Simulation summary

Q: What does r2SCAN meta-GGA give for Ti$_{6}$O in #162?
A: The pressure coefficient dω/dp of the highest optical phonon is 5.6 cm-1/GPa, the γ$_{i}$ of the highest-frequency mode is 1.59, the minimum mode Grüneisen parameter for frequencies at or above 50 cm-1 is 0.6 and the bulk modulus (K) is 142 GPa.

Q: What does r2SCAN+rVV10 give for InCdAgS$_{3}$ in #8?
A: The pressure coefficient dω/dp of the highest optical phonon is 6.2 cm-1/GPa, the γ$_{i}$ of the highest-frequency mode is 1.13, the minimum mode Grüneisen parameter for frequencies at or above 50 cm-1 is -1.9 and the bulk modulus (K) is 62 GPa.

Q: What does r2SCAN meta-GGA give for Sn$_{3}$GaHf$_{5}$ in #193?
A: The pressure coefficient dω/dp of the highest optical phonon is 2.3 cm-1/GPa, the γ$_{i}$ of the highest-frequency mode is 1.25, the minimum mode Grüneisen parameter for frequencies at or above 50 cm-1 is 1.0 and the bulk modulus (K) is 124 GPa.

Q: What does r2SCAN meta-GGA give for FeB-type TiSi in Pnma?
A: The pressure coefficient dω/dp of the highest optical phonon is 4.9 cm-1/GPa, the γ$_{i}$ of the highest-frequency mode is 1.63, the minimum mode Grüneisen parameter for frequencies at or above 50 cm-1 is 1.04 and the bulk modulus (K) is 154 GPa.

Measurements on HfS2 (P-3m1) find a bulk modulus of 31.9 GPa.
Q: What does r2SCAN+rVV10 give for HfS$_{2}$ (hafnium disulphide) in #194?
A: The pressure coefficient dω/dp of the highest optical phonon is 8.0 cm-1/GPa, the γ$_{i}$ of the highest-frequency mode is 0.53, the minimum mode Grüneisen parameter for frequencies at or above 50 cm-1 is 0.13 and the bulk modulus (K) is 22 GPa.

Q: What does r2SCAN meta-GGA give for Ga$_{5}$P$_{3}$Se$_{3}$ in #25?
A: The pressure coefficient dω/dp of the highest optical phonon is 6.9 cm-1/GPa, the γ$_{i}$ of the highest-frequency mode is 1.06, the minimum mode Grüneisen parameter for frequencies at or above 50 cm-1 is -0.4 and the bulk modulus (K) is 59 GPa.

Task: estimate the r2SCAN meta-GGA result for Hf3GeO8 in P-43m.
Answer: pressure coefficient dω/dp of the highest optical phonon 3.3 cm-1/GPa, γ$_{i}$ of the highest-frequency mode 1.08, minimum mode Grüneisen parameter for frequencies at or above 50 cm-1 -0.68 and bulk modulus (K) 249 GPa

Q: What does r2SCAN meta-GGA give for Mg$_{3}$CaSi$_{4}$O$_{12}$ in #5?
A: The pressure coefficient dω/dp of the highest optical phonon is 6.3 cm-1/GPa, the γ$_{i}$ of the highest-frequency mode is 0.56 and the bulk modulus (K) is 95 GPa.

Q: What does r2SCAN meta-GGA give for RbZn4P3 in P4/mmm?
A: The pressure coefficient dω/dp of the highest optical phonon is 5.1 cm-1/GPa, the γ$_{i}$ of the highest-frequency mode is 0.66, the minimum mode Grüneisen parameter for frequencies at or above 50 cm-1 is 0.66 and the bulk modulus (K) is 41 GPa.

Q: What does r2SCAN meta-GGA give for SnAlCuS$_{4}$ in #74?
A: The pressure coefficient dω/dp of the highest optical phonon is 6.7 cm-1/GPa, the γ$_{i}$ of the highest-frequency mode is 1.49, the minimum mode Grüneisen parameter for frequencies at or above 50 cm-1 is -0.2 and the bulk modulus (K) is 87 GPa.

Q: What does r2SCAN meta-GGA give for TaTi$_{3}$C$_{4}$ in #221?
A: The pressure coefficient dω/dp of the highest optical phonon is 3.6 cm-1/GPa, the γ$_{i}$ of the highest-frequency mode is 1.60, the minimum mode Grüneisen parameter for frequencies at or above 50 cm-1 is 1.36 and the bulk modulus (K) is 284 GPa.

Task: estimate the r2SCAN meta-GGA result for HfSr$_{6}$O$_{8}$ in #225.
Answer: pressure coefficient dω/dp of the highest optical phonon 3.4 cm-1/GPa, γ$_{i}$ of the highest-frequency mode 0.55, minimum mode Grüneisen parameter for frequencies at or above 50 cm-1 0.55 and bulk modulus (K) 94 GPa

Task: estimate the r2SCAN meta-GGA result for B2 GaNi.
Answer: pressure coefficient dω/dp of the highest optical phonon 3.0 cm-1/GPa, γ$_{i}$ of the highest-frequency mode 2.47, minimum mode Grüneisen parameter for frequencies at or above 50 cm-1 2.47 and bulk modulus (K) 177 GPa

Task: estimate the r2SCAN meta-GGA result for Pd$_{5}$Se$_{8}$ in #216.
Answer: pressure coefficient dω/dp of the highest optical phonon 3.5 cm-1/GPa, γ$_{i}$ of the highest-frequency mode 0.91, minimum mode Grüneisen parameter for frequencies at or above 50 cm-1 -0.6 and bulk modulus (K) 62 GPa

Q: What does r2SCAN meta-GGA give for HoCr2Si2 in I4/mmm?
A: The pressure coefficient dω/dp of the highest optical phonon is 6.3 cm-1/GPa, the γ$_{i}$ of the highest-frequency mode is 1.57, the minimum mode Grüneisen parameter for frequencies at or above 50 cm-1 is 1.2 and the bulk modulus (K) is 103 GPa.

Task: estimate the r2SCAN meta-GGA result for Cu$_{2}$La$_{2}$O$_{5}$ in #55.
Answer: pressure coefficient dω/dp of the highest optical phonon 6.7 cm-1/GPa, γ$_{i}$ of the highest-frequency mode 1.54, minimum mode Grüneisen parameter for frequencies at or above 50 cm-1 0.46 and bulk modulus (K) 135 GPa